DFT results

r²SCAN predicts that HfMn3Pt12 (P4/mmm) has an E_f of -0.68 eV/atom.

r²SCAN+rVV10 predicts that Sn4Te5 (#164) has an E_f of -0.26 eV/atom.

HSE gives PtRhSnZn (#47) an E_f of -0.62 eV/atom.

r²SCAN+U gives Cu3FeO9Rh4 (#12) an E_f of -0.97 eV/atom.

HSE gives ZnHg2SSe2 (Cmc21) (remark: doubtful: it includes the strain energy of another functional's geometry) an E_f of -0.47 eV/atom.

r²SCAN gives B2Ni3Y (#191) an E_f of -0.46 eV/atom.

GGA-PBEsol gives As2Ba3S8 (#164) an E_f of -1.11 eV/atom.

r²SCAN+U gives Cr4LaMn3O12 (#204) an E_f of -2.48 eV/atom.

HSE predicts that FeMg3Sc2 (#123) has an E_f of 0.04 eV/atom.

r²SCAN gives AsO64Sc31 (#8) an E_f of -3.06 eV/atom.

vdW-DF-cx gives Mo2Ru2CN (Pm) (remark: doubtful: it includes the strain energy of another functional's geometry) an E_f of 0.01 eV/atom.

r²SCAN+rVV10 gives AgSbS2 (silver antimony sulfide) (#11) an E_f of -0.21 eV/atom. Experimentally, AgSbS2 (phase not stated) has a formation enthalpy of -103 kJ/mol (298 K, EMF).

r²SCAN predicts that O12Sc2Si3Sr3 (#230) has an E_f of -3.41 eV/atom.

r²SCAN+rVV10 gives GeHgLi2Se4 (#121) an E_f of -0.74 eV/atom.

r²SCAN gives AgPtY4 (#216) an E_f of -0.61 eV/atom.

HSE predicts that Pt6SiSb (P4/mmm) (remark: doubtful: it includes the strain energy of another functional's geometry) has an E_f of -0.35 eV/atom.

r²SCAN gives Co5InY5 (#63) an E_f of -0.16 eV/atom.

SOGGA predicts that GaRuZn2 (#194) has an E_f of -0.07 eV/atom.

r²SCAN+SOC predicts that AlC2MgMo4 (#187) has an E_f of -0.10 eV/atom.

r²SCAN predicts that AlGe4Pt3Y2 (#115) has an E_f of -0.89 eV/atom.

r²SCAN+SOC gives Ti2Ru3Sb2 (R3m) an E_f of -0.65 eV/atom.

r²SCAN+rVV10 predicts that LaS6Sc3 (#11) has an E_f of -2.29 eV/atom.

GGA-PBEsol gives AsB4P2Sb (#115) an E_f of -0.06 eV/atom.

r²SCAN gives AmKO4P (#62) an E_f of -2.74 eV/atom.

r²SCAN+rVV10 predicts that Er2PaRb2S6 (#12) has an E_f of -2.10 eV/atom.

r²SCAN gives PbGe(BO3)2 (R-3) an E_f of -2.11 eV/atom.

HSE06+D3(BJ) gives Mo3NbS8 (#8) (remark: doubtful: it includes the strain energy of another functional's geometry) an E_f of -1.10 eV/atom.

DFT-LDA gives Cd3HgMn2Te6 (#156) (remark: not the ground state) an E_f of -0.01 eV/atom.

MS2 gives B2 AuTm an E_f of -0.87 eV/atom.

optB88-vdW gives CaGa2Sr (#38) (remark: doubtful: it includes the strain energy of another functional's geometry) an E_f of -0.49 eV/atom.

r²SCAN gives La2N2Te (#15) an E_f of -1.53 eV/atom.

r²SCAN gives NbMoC (Fdd2) an E_f of -0.37 eV/atom.